Computed values

- Zn₂SnSiN₄ (Pmn2₁): a search for surface states (r2SCAN+rVV10) theoretical intrusion of empty surface bands into the bulk gap 0.00 eV, theoretical extent of occupied surface states into the band gap 0.17 eV, theoretical combined extension of occupied and unoccupied surface states into the gap 0.17 eV